* BiGaSe2Te (space group R3m): LDA unit cell volume (hexagonal axes, 15 atoms) 388.2 Å³, volume per atom 25.88 Å³
* Sr2Au9Al3 (space group C2/c): r2SCAN cell volume V 1100 Å³, number of atoms in the cell 56
* IrPTe (space group P213): r2SCAN unit cell volume 222.9 Å³, number of atoms in the cell 12, volume per atom 18.58 Å³
* SrTaO2Se (space group P4/mmm): LDA unit cell volume (Z = 1) 83.27 Å³
* V6CrGe (space group P-3): PBEsol cell volume 309.4 Å³, number of formula units Z 3, volume per atom 12.89 Å³
* Na2TiCl4 (space group Pbam): r²SCAN+U cell volume (Z = 2) 320.3 Å³
* Hf2TiC3 (space group I4/mmm): PBEsol volume of the unit cell 138.3 Å³, number of atoms in the cell 12, volume per atom 11.52 Å³
* KSrCrF6 (space group P-31c): r²SCAN+U unit cell volume 304.6 Å³, number of formula units Z 2
* Sc7PI12 (space group R-3): r²SCAN+rVV10 unit cell volume (hexagonal axes, 60 atoms) 1893 Å³
* SbSeBr (space group P3m1): PET-OMat-S+D3(BJ) (machine-learned potential) cell volume V (3 atoms) 88.85 Å³, volume per atom 29.62 Å³
* AgBiP2Se6 (space group R-3): HSE06 volume of the conventional unit cell (hexagonal axes, Z = 6) 1742 Å³, volume per atom 29.04 Å³
* SrCu2GeS4 (space group P3221): r2SCAN unit cell volume 496.3 Å³, number of formula units Z 3